Simulation summary

[SCAN] Pb3HgTe4 (space group P4/mmm), at 6 GPa: volume = 29 Å³ per atom